F6 H1 Ti1 Tl1 [P1, #1] was studied in r2SCAN, where its formation energy relative to the convex hull equals 11 meV per atom, its cohesive energy per atom equals 4.48 eV per atom, its density equals 4.59 g/cc and its spin-orbit-corrected formation energy per atom equals -2.855 eV per atom.
Cr1 O6 Pu1 Sr2 [P-1, #2] was studied in r2SCAN+U, where its formation energy relative to the convex hull equals 28 meV per atom and its density equals 7.06 g/cc.
Within r2SCAN, Ac1 Mn1 O2 S1 [Cmcm, #63] is found to have a formation energy relative to the convex hull of 11 meV per atom, a cohesive energy per atom of 5.67 eV per atom, a density of 6.25 g/cc and a spin-orbit-corrected formation energy per atom of -2.587 eV per atom.
Within r2SCAN+U, layered LiCrO₂ [R-3m, #166] is found to have a formation energy relative to the convex hull of 0.0 meV per atom and a density of 4.33 g/cc.